Simulation summary

r2SCAN+U gives monoclinic Bi₄Fe₄O₁₅SrTi (No. 8) a number of electrons in occupied 6s states per Bi atom of 1.7, a centre of gravity of the occupied Bi 6s states with respect to the top of the valence band of -8.32 eV, a number of electrons in occupied 6p states per Bi atom of 1.4, a centre of gravity of the occupied Bi 6p states with respect to the top of the valence band of -3.39 eV, a number of electrons in occupied 3d states per Fe atom of 5.7 and a centre of gravity of the occupied Fe 3d states with respect to the top of the valence band of -5.23 eV.
r2SCAN predicts that RbClF2 (P63/mmc) has a number of electrons in occupied 4p states per Rb atom of 6.0, a centre of gravity of the occupied Rb 4p states with respect to the top of the valence band of -7.94 eV, a number of electrons in occupied 3p states per Cl atom of 4.6, a centre of gravity of the occupied Cl 3p states with respect to the top of the valence band of -1.63 eV, a number of electrons in occupied 2p states per F atom of 5.5 and a centre of gravity of the occupied F 2p states with respect to the top of the valence band of -2.59 eV.